According to r2SCAN, the zirconium nickel arsenide Zr5NiAs3 in #193 has a number of electrons in occupied 4p states per As atom of 3.7 and an occupied As 4p band center relative to the Fermi level of -3.99 eV.

According to r2SCAN, KBePaS4 in P21/m has a conduction-band density-of-states effective mass of 15 mₑ, an effective conduction band density of states (300 K) of 1.5e+21 cm^-3, an energy distance from the lowest conduction band to the next of 0.00 eV, a mh* of 0.55 mₑ, a valence band DOS mass of 1.1 mₑ and a NV (300 K) of 2.9e+19 cm^-3.